{"compound": "PdCrTiO6", "space_group": "No. 102", "method": "DFT (r2SCAN)", "unsigned quadrupole coupling constant (QCC) of Ti [MHz]": 11.7, "max. NQR freq. (Ti) [MHz]": 2.45}
{"compound": "CaRuZn", "space_group": "No. 74", "method": "DFT (r2SCAN)", "atomic volume [Å³/atom]": 18}